DFT results

SrAu2Bi4 intermetallic in Cmmm / r²SCAN+rVV10 / resistivity times mean free path along worst axis 31.2 ×10⁻¹⁶ Ω m²
Mg2AgAu2 intermetallic in P4/mbm / DFT-r2SCAN / resistivity times mean free path along worst axis 12.1 ×10⁻¹⁶ Ω m²
BaZn4Ga2 intermetallic in Cmmm / DFT-r2SCAN / resistivity times mean free path along worst axis 17.1 ×10⁻¹⁶ Ω m²
La3Ag5Zn6 intermetallic in Immm / DFT-r2SCAN / resistivity times mean free path along worst axis 25.0 ×10⁻¹⁶ Ω m²
ordered SrPd2Ge0.5Si1.5 in P-4m2 / DFT-r2SCAN / resistivity times mean free path along worst axis 36.5 ×10⁻¹⁶ Ω m²
Sc2PtCu2AuAl2 in P-4m2 / DFT-r2SCAN / resistivity times mean free path along worst axis 12.9 ×10⁻¹⁶ Ω m²
Y4SbTe2S in P2/m / r²SCAN+rVV10 / resistivity times mean free path along worst axis 38.4 ×10⁻¹⁶ Ω m²
zinc manganese indium sulfide (ZnMnInS4) in Imma / DFT-r2SCAN / resistivity times mean free path along worst axis 88.0 ×10⁻¹⁶ Ω m² / spin polarisation of current 100 %
La2PdCu4Ga3 intermetallic in P-4m2 / DFT-r2SCAN / resistivity times mean free path along worst axis 24.0 ×10⁻¹⁶ Ω m²
platinum indium arsenide (Pt7InAs2) in I4/mmm / DFT-r2SCAN / resistivity times mean free path along worst axis 17.7 ×10⁻¹⁶ Ω m²
Ti2Ni3Sn2 intermetallic in R3m / DFT-r2SCAN / resistivity times mean free path along worst axis 26.5 ×10⁻¹⁶ Ω m²
strontium magnesium platinum germanide (SrMg2PtGe) in I4mm / DFT-r2SCAN / resistivity times mean free path along worst axis 28.1 ×10⁻¹⁶ Ω m²
HfTa3N6 in P21/m / DFT-r2SCAN / resistivity times mean free path along worst axis 97.6 ×10⁻¹⁶ Ω m²
Sc2Co5SnSi2 in P4/mbm / DFT-r2SCAN / resistivity times mean free path along worst axis 44.4 ×10⁻¹⁶ Ω m² / spin polarisation of current 55 %
Ti2Fe2Rh2InGa in P-4m2 / DFT-r2SCAN / resistivity times mean free path along worst axis 24.6 ×10⁻¹⁶ Ω m²
nickel gallium germanide (Ni4GaGe3) in Pmc2_1 / DFT-r2SCAN / resistivity times mean free path along worst axis 30.5 ×10⁻¹⁶ Ω m²
Sc2Cu3 intermetallic in Cmce / DFT-r2SCAN / resistivity times mean free path along worst axis 17.4 ×10⁻¹⁶ Ω m²
Ta2Mn3Co in R-3m / DFT-r2SCAN / resistivity times mean free path along worst axis 19.2 ×10⁻¹⁶ Ω m² / spin polarisation of current -11 %
scandium cobalt germanide (ScCoGe3) in Cmmm / DFT-r2SCAN / resistivity times mean free path along worst axis 28.2 ×10⁻¹⁶ Ω m²
YPd4Sn6 intermetallic in I-42m / DFT-r2SCAN / resistivity times mean free path along worst axis 31.4 ×10⁻¹⁶ Ω m²
Ti5NbIr6 in Immm / DFT-r2SCAN / resistivity times mean free path along worst axis 23.8 ×10⁻¹⁶ Ω m²
Ti3MnAl3Ge2 in P-62m / DFT-r2SCAN / resistivity times mean free path along worst axis 49.8 ×10⁻¹⁶ Ω m²
Cr5SnSe8 in Cm / DFT-r2SCAN / resistivity times mean free path along worst axis 445 ×10⁻¹⁶ Ω m² / spin polarisation of current 100 %
Y3NiPt2Pb3 intermetallic in P-62m / DFT-r2SCAN / resistivity times mean free path along worst axis 44.0 ×10⁻¹⁶ Ω m²
Sc6AgAu5 intermetallic in Cmmm / DFT-r2SCAN / resistivity times mean free path along worst axis 14.8 ×10⁻¹⁶ Ω m²
Ti5Al2 intermetallic in C2/m / DFT-r2SCAN / resistivity times mean free path along worst axis 44.4 ×10⁻¹⁶ Ω m²
barium copper oxide (Ba3Cu2O6) in I4/mmm / DFT-r2SCAN / resistivity times mean free path along worst axis 455 ×10⁻¹⁶ Ω m²
AgIn2Sn intermetallic in P4/mmm / DFT-r2SCAN / resistivity times mean free path along worst axis 10.4 ×10⁻¹⁶ Ω m²
Ba3Zn9Al2 intermetallic in Immm / DFT-r2SCAN / resistivity times mean free path along worst axis 31.3 ×10⁻¹⁶ Ω m²
calcium nickel copper germanide (Ca2NiCu3Ge4) in P-4m2 / DFT-r2SCAN / resistivity times mean free path along worst axis 20.0 ×10⁻¹⁶ Ω m²
Ti5InBi2 intermetallic in I4/mcm / DFT-r2SCAN / resistivity times mean free path along worst axis 48.0 ×10⁻¹⁶ Ω m²
La3RhIr2Sn3 in P-62m / DFT-r2SCAN / resistivity times mean free path along worst axis 26.6 ×10⁻¹⁶ Ω m²